Computed values

r2SCAN meta-GGA predicts that orthorhombic K2NiSb2 (#65) has a theoretical density of 4.17 g/cm3, a formation energy with respect to competing phases of 136 meV per atom, a cohesive energy per atom of 2.62 eV per atom and a D(EF) of 0.53 per eV per atom. r2SCAN meta-GGA predicts that orthorhombic LiHCl2 (#58) has a calculated VBM–CBM gap of 7.0 eV.